PBEsol+DMFT predicts that CaCo₂O₆ (P-31m, no. 162) has a linear specific heat coefficient γ of 85.932 mJ/(mol K²). PBEsol+DMFT predicts that TiTe₄ (P4/mcc, no. 124) has a linear specific heat coefficient γ of 3.140 mJ/(mol K²). PBEsol+DMFT predicts that the (0001) surface of ScPd2In2 (P-3m1) (16.4 Å film) has a linear specific heat coefficient γ of 5.510 mJ/(mol K²). PBEsol+DMFT gives FeIn2 (Fmmm) (on the lattice of FeSn2) a linear specific heat coefficient γ of 56.16 mJ/(mol K²).